DFT results

plutonium tetraboride (No. 127) by r²SCAN => net spin moment 0.00 Bohr magnetons per atom